Simulation summary

r²SCAN predicts that VKCsF5 (space group C2/m, no. 12) has a total spin moment of 0.00 μB per formula unit.
r²SCAN gives ScMn3S4 (space group Pm-3m) (remark: not the ground state) a total spin moment of 14.0 μB per formula unit.
PBE+D3(BJ) gives VCuPCl (space group Fmm2, no. 42) (remark: not the ground state) a total spin moment of 0.00 μB per formula unit.
r²SCAN gives Nb5N2 (space group P21) a total spin moment of 0.00 μB per formula unit.
PBE predicts that Ir3Os2Hf3Y2 (space group P4/mmm, no. 123) has a total spin moment of 0.00 μB per formula unit.
r²SCAN gives Sr5GeAs2 (space group Pnma, no. 62) a total spin moment of 0.00 μB per formula unit.
r²SCAN+rVV10 predicts that Ag3Rb2CsSb2 (space group R-3m, no. 166) has a total spin moment of 0.00 μB per formula unit.
r²SCAN+rVV10 predicts that TiRu2O7 (space group P42/mmc) has a total spin moment of 0.00 μB per formula unit.
r²SCAN predicts that BaPr2NiO5 (space group P4/mbm) (remark: 4f moments left out) has a total spin moment of 0.00 μB per formula unit.
r²SCAN gives Ir2NaAs2 (space group I4/mmm, no. 139) a total spin moment of 0.00 μB per formula unit.
r²SCAN+rVV10 gives BiCaRa (space group I4/mmm, no. 139) a total spin moment of 0.00 μB per formula unit.
HSE06+D3 gives ZnK8Te2Se4 (space group I-4, no. 82) a total spin moment of 0.00 μB per formula unit.
r²SCAN+rVV10 predicts that Ba2MnI2F4 (space group I4/mmm) has a total spin moment of 0.00 μB per formula unit.
r²SCAN+rVV10 predicts that Al3In4LiAs6Te2 (space group P-4m2, no. 115) has a total spin moment of 0.00 μB per formula unit.
r²SCAN+U+rVV10 predicts that CuLiO2 (space group P-1, no. 2) has a total spin moment of 0.00 μB per formula unit.
optB88-vdW gives CoFeMn2 (space group P4/mmm, no. 123) (remark: other calculations of this phase find no net moment) a total spin moment of 7.04 μB per formula unit.